Computed values

Within r2SCAN, the potassium copper manganese sulfide K2CuMnS4 (Fddd) is found to have an absolute value of eQV_zz/h at the copper nucleus of 2.88 MHz, a frequency of the uppermost Cu NQR line of 1.57 MHz, a Vzz(Mn) of 0.56 ×10²¹ V/m², a Mn quadrupolar asymmetry parameter ηQ of 0.46, an absolute value of eQV_zz/h at the manganese nucleus of 4.49 MHz and a frequency of the uppermost Mn NQR line of 1.30 MHz.

CsRbTl2Cl4 (P2/m) was studied in r2SCAN+rVV10, where its absolute value of eQV_zz/h at the rubidium nucleus equals 4.25 MHz and its frequency of the uppermost Rb NQR line equals 2.26 MHz.

Within r2SCAN, ScMgPt5Si2 (P4/mmm) is found to have an absolute value of eQV_zz/h at the magnesium nucleus of 1.19 MHz, a frequency of the uppermost Mg NQR line of 0.358 MHz and a Si quadrupolar asymmetry parameter ηQ of 0.00.

Ca2MgPd2 intermetallic (P4/mbm) was studied in r2SCAN, where its absolute value of eQV_zz/h at the magnesium nucleus equals 8.23 MHz, its frequency of the uppermost Mg NQR line equals 2.47 MHz, its Vzz(Pd) equals 7.38 ×10²¹ V/m², its Pd quadrupolar asymmetry parameter ηQ equals 0.30, its absolute value of eQV_zz/h at the palladium nucleus equals 118 MHz and its frequency of the uppermost Pd NQR line equals 34.7 MHz.

Within r2SCAN, the lanthanum gold zinc germanide LaAuZn2Ge (I4mm) is found to have an absolute value of eQV_zz/h at the zinc nucleus of 8.18 MHz, a frequency of the uppermost Zn NQR line of 2.17 MHz, a Vzz(Ge) of 5.03 ×10²¹ V/m², a Ge quadrupolar asymmetry parameter ηQ of 0.00, an absolute value of eQV_zz/h at the germanium nucleus of 23.9 MHz and a frequency of the uppermost Ge NQR line of 3.98 MHz.

Within r2SCAN, Sc3Mg3Pd2Au intermetallic (P-62m) is found to have an absolute value of eQV_zz/h at the magnesium nucleus of 1.80 MHz, a frequency of the uppermost Mg NQR line of 0.489 MHz, a Vzz(Pd) of 2.27 ×10²¹ V/m², a Pd quadrupolar asymmetry parameter ηQ of 0.00, an absolute value of eQV_zz/h at the palladium nucleus of 36.2 MHz and a frequency of the uppermost Pd NQR line of 10.9 MHz.

Within r2SCAN, Cu2NiSn intermetallic (P4/mmm) is found to have an absolute value of eQV_zz/h at the nickel nucleus of 18.3 MHz, a frequency of the uppermost Ni NQR line of 9.15 MHz, a Vzz(Sn) of 4.32 ×10²¹ V/m² and a Sn quadrupolar asymmetry parameter ηQ of 0.00.

the bismuth copper selenide BiCuSe3 (C2/m) was studied in r2SCAN+rVV10, where its absolute value of eQV_zz/h at the copper nucleus equals 15.0 MHz and its frequency of the uppermost Cu NQR line equals 7.60 MHz.

Within r2SCAN+rVV10, C14H22Cl4N2NiO10 (P-1) is found to have an absolute value of eQV_zz/h at the nickel nucleus of 12.3 MHz and a frequency of the uppermost Ni NQR line of 6.53 MHz.

LaPd2GaGe (P4/nmm) was studied in r2SCAN, where its absolute value of eQV_zz/h at the gallium nucleus equals 9.52 MHz, its frequency of the uppermost Ga NQR line equals 4.76 MHz, its Vzz(Ge) equals 0.39 ×10²¹ V/m², its Ge quadrupolar asymmetry parameter ηQ equals 0.00, its absolute value of eQV_zz/h at the germanium nucleus equals 1.83 MHz and its frequency of the uppermost Ge NQR line equals 0.305 MHz.

the rubidium copper indium fluoride Rb3Cu2InF9 (C2/m) was studied in r2SCAN+U, where its absolute value of eQV_zz/h at the indium nucleus equals 52.3 MHz and its frequency of the uppermost In NQR line equals 8.69 MHz.

Co3Ni2Pd2 intermetallic (C2/m) was studied in r2SCAN, where its absolute value of eQV_zz/h at the palladium nucleus equals 24.3 MHz and its frequency of the uppermost Pd NQR line equals 7.23 MHz.

Within r2SCAN, Ca2ZnSn3 intermetallic (P63/mmc) is found to have an absolute value of eQV_zz/h at the zinc nucleus of 26.3 MHz and a frequency of the uppermost Zn NQR line of 7.88 MHz.

the rubidium silver thorium chloride RbAgThCl6 (P-31c) was studied in r2SCAN+rVV10, where its absolute value of eQV_zz/h at the chlorine nucleus equals 6.77 MHz and its frequency of the uppermost Cl NQR line equals 3.39 MHz.

Within r2SCAN+rVV10, BiRbGeSe3 (P21/m) is found to have an absolute value of eQV_zz/h at the bismuth nucleus of 35.8 MHz, a frequency of the uppermost Bi NQR line of 5.58 MHz, a Vzz(Ge) of -9.10 ×10²¹ V/m², a Ge quadrupolar asymmetry parameter ηQ of 0.20, an absolute value of eQV_zz/h at the germanium nucleus of 43.1 MHz and a frequency of the uppermost Ge NQR line of 7.17 MHz.

SrMg2Zn3 intermetallic (Cmcm) was studied in r2SCAN, where its absolute value of eQV_zz/h at the magnesium nucleus equals 1.55 MHz and its frequency of the uppermost Mg NQR line equals 0.429 MHz.

Ce2I3Cl3 (P-6) was studied in r2SCAN+U, where its absolute value of eQV_zz/h at the chlorine nucleus equals 12.5 MHz and its frequency of the uppermost Cl NQR line equals 6.25 MHz.

the hafnium niobium sulfide HfNbS4 (C2/m) was studied in r2SCAN+rVV10, where its absolute value of eQV_zz/h at the niobium nucleus equals 39.9 MHz and its frequency of the uppermost Nb NQR line equals 6.54 MHz.

FrH2PO2 (Pnma) was studied in r2SCAN, where its absolute value of eQV_zz/h at the oxygen nucleus equals 4.42 MHz and its frequency of the uppermost O NQR line equals 1.32 MHz.

the barium palladium bismuth antimonide BaPdBiSb (Cmcm) was studied in r2SCAN+rVV10, where its absolute value of eQV_zz/h at the palladium nucleus equals 34.0 MHz, its frequency of the uppermost Pd NQR line equals 9.47 MHz, its Vzz(Bi) equals -47.6 ×10²¹ V/m², its Bi quadrupolar asymmetry parameter ηQ equals 0.05, its absolute value of eQV_zz/h at the bismuth nucleus equals 485 MHz and its frequency of the uppermost Bi NQR line equals 80.9 MHz.

Within r2SCAN, Ca2Au2In (Immm) is found to have an absolute value of eQV_zz/h at the indium nucleus of 63.4 MHz and a frequency of the uppermost In NQR line of 10.0 MHz.

Within r2SCAN, GaInCu2Pd2Ti2 (P-4m2) is found to have an absolute value of eQV_zz/h at the copper nucleus of 3.50 MHz, a frequency of the uppermost Cu NQR line of 1.93 MHz, a Vzz(In) of 0.98 ×10²¹ V/m², an In quadrupolar asymmetry parameter ηQ of 0.00, an absolute value of eQV_zz/h at the indium nucleus of 18.3 MHz and a frequency of the uppermost In NQR line of 3.05 MHz.

Within r2SCAN+U, the sodium strontium chromium oxide NaSrCrO4 (P21/m) is found to have an absolute value of eQV_zz/h at the strontium nucleus of 45.6 MHz, a frequency of the uppermost Sr NQR line of 6.95 MHz, a Vzz(Cr) of -8.90 ×10²¹ V/m², a Cr quadrupolar asymmetry parameter ηQ of 0.00, an absolute value of eQV_zz/h at the chromium nucleus of 32.3 MHz and a frequency of the uppermost Cr NQR line of 16.1 MHz.

the bismuth scandium ruthenium oxide BiScRuO6 (P-31c) was studied in r2SCAN, where its absolute value of eQV_zz/h at the scandium nucleus equals 8.43 MHz, its frequency of the uppermost Sc NQR line equals 1.81 MHz, its Vzz(Ru) equals -0.44 ×10²¹ V/m², its Ru quadrupolar asymmetry parameter ηQ equals 0.00, its absolute value of eQV_zz/h at the ruthenium nucleus equals 4.86 MHz and its frequency of the uppermost Ru NQR line equals 1.46 MHz.

NiPd8Al2 intermetallic (Immm) was studied in r2SCAN, where its absolute value of eQV_zz/h at the aluminum nucleus equals 1.31 MHz and its frequency of the uppermost Al NQR line equals 0.352 MHz.

MgHf2Ga2 intermetallic (P4/mbm) was studied in r2SCAN, where its absolute value of eQV_zz/h at the hafnium nucleus equals 1214 MHz, its frequency of the uppermost Hf NQR line equals 248 MHz, its Vzz(Ga) equals -2.27 ×10²¹ V/m², its Ga quadrupolar asymmetry parameter ηQ equals 0.42, its absolute value of eQV_zz/h at the gallium nucleus equals 9.37 MHz and its frequency of the uppermost Ga NQR line equals 4.82 MHz.

Ti10GeBi6 (P-31m) was studied in r2SCAN, where its absolute value of eQV_zz/h at the bismuth nucleus equals 222 MHz and its frequency of the uppermost Bi NQR line equals 34.0 MHz.

Within r2SCAN, V5GeB2 (I4/mcm) is found to have an absolute value of eQV_zz/h at the boron nucleus of 0.454 MHz and a frequency of the uppermost B NQR line of 0.227 MHz.

Within r2SCAN, the barium palladium arsenide Ba6PdAs (P-31c) is found to have an absolute value of eQV_zz/h at the arsenic nucleus of 5.69 MHz and a frequency of the uppermost As NQR line of 2.84 MHz.

Within r2SCAN, MgInGa intermetallic (P-62m) is found to have an absolute value of eQV_zz/h at the indium nucleus of 66.1 MHz and a frequency of the uppermost In NQR line of 10.5 MHz.

the sodium titanium chloride Na2TiCl4 (Pbam) was studied in r2SCAN+U, where its absolute value of eQV_zz/h at the titanium nucleus equals 25.8 MHz and its frequency of the uppermost Ti NQR line equals 5.15 MHz.

Within r2SCAN, the lutetium ruthenium boride LuRuB4 (Pbam) is found to have an absolute value of eQV_zz/h at the ruthenium nucleus of 55.1 MHz and a frequency of the uppermost Ru NQR line of 15.7 MHz.